Task: estimate the r²SCAN result for HfCrSi (Pnma).
Answer: formation energy -0.60 eV/atom

Q: What does LDA give for monoclinic Hf2 In3 Mg6 Zr1 (C2/m, monoclinic) (remark: doubtful: it includes the strain energy of another functional's geometry)?
A: The formation energy is -0.17 eV/atom.

Q: What does MACE-MPA-0 (machine-learned potential) give for cubic AsS (arsenic monosulfide) (Fm-3m, cubic) (remark: doubtful: it includes the strain energy of another functional's geometry)?
A: The formation energy is 0.23 eV/atom.
In the lab, AsS (β, realgar) shows a formation enthalpy of -31 kJ/mol (298.15 K).

Task: estimate the r²SCAN result for Nb4SnC2P (P-6m2).
Answer: formation energy -0.70 eV/atom